Crystal	Space group	System	experimental value	Method	Remark	Result
SrHf2CoP4	P-6m2, No. 187	-	-	r2SCAN	-	V/N 18.7 Å³/atom
YMnFe4	F-43m, No. 216	(311) surface	-	r2SCAN	-	γ_surf 1.64 J/m2
BaCaZn	P4/nmm, No. 129	-	-	r2SCAN+rVV10	-	spontaneous magnetization 0.008 T; spin polarisation at the Fermi level -8 %
Ba2Sr3Pd	Immm	(100) surface, 8.8 Å film	-	r2SCAN+SOC	doubtful: it includes the strain energy of another functional's geometry	γ_surf 0.46 J/m2
L12 Au3Cu	-	Ni atom occupying an Au lattice site (NiAu), 1 in every 24 substituted	-	r2SCAN	-	average distance from the impurity site to the 12 nearest atoms 2.758 Å; relative variation of the volume per atom -1.506 %
chalcopyrite AgInTe2	-	temperature: 300	thermal conductivity = 0.015 W/(cm K) (chalcopyrite)	Boltzmann equation in the hybrid HSE06	-	direction-averaged lattice thermal conductivity κ_lat at 300 K from the HSE06 phonon BTE 2.34 W/mK; smallest principal value of the HSE06 BTE lattice thermal conductivity tensor at 300 K 2.31 W/mK; κ_L anisotropy (max/min) at 300 K from the HSE06 phonon BTE 1.04; average phonon broadening relative to mode frequency at 300 K from the BTE with the HSE06 hybrid functional 4.20 %; relative coherence contribution to the lattice thermal conductivity at 300 K (BTE, HSE06) 4.00 %
Mn5B2Ga	I4/mcm, No. 140	in the Mn5B2Si lattice	-	PBEsol+DMFT	-	largest long-lived d-shell local moment in the paramagnetic state 1.048 Bohr magnetons; maximum short-time (τ = 0) d-shell moment 2.186 Bohr magnetons; quasiparticle mass enhancement 2.434
Ca2HfSnO6	P21/c, No. 14	-	-	r2SCAN	-	vibrational Helmholtz free energy at 50 K 62 meV per atom; vibrational Helmholtz free energy at 100 K 60 meV per atom; vibrational Helmholtz free energy at 200 K 51 meV per atom; vibrational Helmholtz free energy at 298 K 34 meV per atom; vibrational Helmholtz free energy at 600 K -56 meV per atom; vibrational Helmholtz free energy at 1000 K -230 meV per atom
CsRbGeCl4	I4mm, No. 107	-	-	r2SCAN+rVV10	-	Rb quadrupolar coupling constant C_Q (absolute value) 6.89 MHz; highest NQR transition frequency for Rb 3.44 MHz; EFG V_zz (Ge) -0.71 ×10²¹ V/m²; asymmetry parameter η of the Ge EFG tensor 0.00; Ge quadrupolar coupling constant C_Q (absolute value) 3.34 MHz; highest NQR transition frequency for Ge 0.557 MHz
Sr2Y4Cu2Fe2O13	C2/c, No. 15	-	-	r2SCAN+U	-	EFG V_zz (Sr) 3.08 ×10²¹ V/m²; asymmetry parameter η of the Sr EFG tensor 0.32; Sr quadrupolar coupling constant C_Q (absolute value) 22.7 MHz; highest NQR transition frequency for Sr 3.75 MHz; EFG V_zz (Cu) -14.5 ×10²¹ V/m²; asymmetry parameter η of the Cu EFG tensor 0.47
AgCu2SbS4	Pmn21, No. 31	-	-	optB86b-vdW	-	theoretical density 4.81 g cm⁻³; ΔE vs. competing phases 43 meV per atom
Ca3YTi4O12	Pm, No. 6	(100) surface, top layer 2 O, then O, CaYTi2, O, 2 O, 2 O and O	-	r2SCAN	-	E_vac − E_F 2.91 eV
MgCrVO4	Imma, No. 74	-	-	r2SCAN	-	Curie–Weiss θ -147 K; spin wave (SW) bandwidth W_SW 144 meV
BaAl2P2	P21/c, No. 14	600 K	-	r2SCAN	-	median heat-carrier MFP 44 nm; median group velocity v_g of the heat carriers 2.6 km s⁻¹; median τ of heat-carrying phonons 12 ps
Hf4InC3	P63/mmc, No. 194	-	-	r2SCAN	-	ε_2 at 0.5 eV excluding the intraband (Drude) term 34; ε_2 at 0.75 eV excluding the intraband (Drude) term 28; ε_2 at 1 eV excluding the intraband (Drude) term 20; ε_2 at 1.25 eV excluding the intraband (Drude) term 17; ε_2 at 1.5 eV excluding the intraband (Drude) term 19; ε_2 at 2 eV excluding the intraband (Drude) term 21
Ba6Fe25S27	P-4m2, No. 115	-	-	HSE06	-	theoretical smallest direct band-gap energy E_g,dir 0.94 eV